DFT results

At the MACE-MPA-0 (machine-learned potential) level, Ca2HfO6Sn [P4/mmm] shows a cell volume V of 136.2 Å³ and a number of formula units Z of 1.